- Sc12Ni6Pd (Im-3): DFT (r2SCAN) plasma frequency ωp 1.42 eV, root mean square (RMS) electron velocity on the Fermi surface 1.33 ×10⁵ m/s, ρλ 36.4 ×10⁻¹⁶ Ω m², spin polarisation of the current -28 %
- Sc2Ni intermetallic (Pnma): DFT (r2SCAN) plasma frequency ωp 2.39 eV, root mean square (RMS) electron velocity on the Fermi surface 1.98 ×10⁵ m/s, ρλ 18.2 ×10⁻¹⁶ Ω m², lowest Drude plasma frequency 1.74 eV, plasma frequency along the direction where it is highest 3.03 eV, ρ0λ along the best axis 12.0 ×10⁻¹⁶ Ω m²
- MgIr4Zn2Sn intermetallic (P4/mmm): DFT (r2SCAN) plasma frequency ωp 6.44 eV, root mean square (RMS) electron velocity on the Fermi surface 9.99 ×10⁵ m/s, ρλ 12.0 ×10⁻¹⁶ Ω m², lowest Drude plasma frequency 6.15 eV, plasma frequency along the direction where it is highest 6.58 eV, ρ0λ along the best axis 11.4 ×10⁻¹⁶ Ω m²
- Sc3Mg2In intermetallic (P-3m1): DFT (r2SCAN) plasma frequency ωp 2.88 eV, root mean square (RMS) electron velocity on the Fermi surface 3.05 ×10⁵ m/s, ρλ 20.2 ×10⁻¹⁶ Ω m², lowest Drude plasma frequency 2.81 eV, plasma frequency along the direction where it is highest 2.92 eV, ρ0λ along the best axis 19.5 ×10⁻¹⁶ Ω m²
- gold indium germanide (Au5In2Ge) (P1): DFT (r2SCAN) plasma frequency ωp 5.21 eV, root mean square (RMS) electron velocity on the Fermi surface 8.27 ×10⁵ m/s, ρλ 16.1 ×10⁻¹⁶ Ω m², lowest Drude plasma frequency 4.93 eV, plasma frequency along the direction where it is highest 5.57 eV, ρ0λ along the best axis 14.6 ×10⁻¹⁶ Ω m²
- Ba2Sr3Ga2 intermetallic (C2/m): DFT (r2SCAN) plasma frequency ωp 2.29 eV, root mean square (RMS) electron velocity on the Fermi surface 3.64 ×10⁵ m/s, ρλ 38.8 ×10⁻¹⁶ Ω m², lowest Drude plasma frequency 0.95 eV, plasma frequency along the direction where it is highest 3.29 eV, ρ0λ along the best axis 20.6 ×10⁻¹⁶ Ω m²
- MgInGaSn intermetallic (F-43m): DFT (r2SCAN) plasma frequency ωp 7.08 eV, root mean square (RMS) electron velocity on the Fermi surface 12.2 ×10⁵ m/s, ρλ 12.6 ×10⁻¹⁶ Ω m²
- WFeRuIr (Pmmm): DFT (r2SCAN) plasma frequency ωp 4.08 eV, root mean square (RMS) electron velocity on the Fermi surface 3.81 ×10⁵ m/s, ρλ 12.6 ×10⁻¹⁶ Ω m², lowest Drude plasma frequency 3.64 eV, plasma frequency along the direction where it is highest 4.34 eV, ρ0λ along the best axis 10.9 ×10⁻¹⁶ Ω m²
- chromium platinum antimonide (CrPt5Sb) (P4/mmm): DFT (r2SCAN) plasma frequency ωp 4.41 eV, root mean square (RMS) electron velocity on the Fermi surface 3.76 ×10⁵ m/s, ρλ 12.8 ×10⁻¹⁶ Ω m², lowest Drude plasma frequency 3.94 eV, plasma frequency along the direction where it is highest 4.62 eV, ρ0λ along the best axis 11.5 ×10⁻¹⁶ Ω m²
- Sc6Mg2CN (Fm-3m): DFT (r2SCAN) plasma frequency ωp 2.16 eV, root mean square (RMS) electron velocity on the Fermi surface 2.62 ×10⁵ m/s, ρλ 28.2 ×10⁻¹⁶ Ω m², spin polarisation of the current -52 %
- Rh2Ir3 intermetallic (I4/mmm): DFT (r2SCAN) plasma frequency ωp 9.26 eV, root mean square (RMS) electron velocity on the Fermi surface 6.70 ×10⁵ m/s, ρλ 4.05 ×10⁻¹⁶ Ω m², lowest Drude plasma frequency 8.62 eV, plasma frequency along the direction where it is highest 9.56 eV, ρ0λ along the best axis 3.74 ×10⁻¹⁶ Ω m²
- YCo2Sn2 intermetallic (P2_1/m): DFT (r2SCAN) plasma frequency ωp 2.45 eV, root mean square (RMS) electron velocity on the Fermi surface 2.69 ×10⁵ m/s, ρλ 24.0 ×10⁻¹⁶ Ω m², lowest Drude plasma frequency 1.67 eV, plasma frequency along the direction where it is highest 3.40 eV, ρ0λ along the best axis 13.0 ×10⁻¹⁶ Ω m²